Sr12Co10O27 (space group P1)
functional: r2SCAN+U
electron density of states mass: 17 m_e
effective density of conduction states at 300 K: 1.8e+21 per cm³
distance to the next conduction band of its spin: 0.15 eV
distance to the conduction bottom of the other spin: 0.01 eV
hole mass: 27 m_e
hole density of states mass: 13 m_e

rhombohedral Sr<sub>3</sub>RhO<sub>6</sub> (space group R-3, #148)
functional: DFT-r2SCAN
mean Bader charge (Sr): 1.61 e
mean Bader charge (Rh): 2.01 e
mean Bader charge (O): -1.14 e

rhombohedral C (space group R-3m, #166)
functional: HSE06 + SOC
undoped Seebeck coefficient with scattering by density of states (300 K): -28 μV/K
undoped Seebeck coefficient with scattering by density of states (600 K): -21 μV/K
undoped Seebeck coefficient with scattering by density of states (900 K): -15 μV/K

WFe<sub>2</sub> Laves phase(10-10), outermost layer W<sub>2</sub>Fe, subsurface 2 Fe
functional: DFT-r2SCAN
moment within spheres of topmost atoms (Fe): 3.14 μB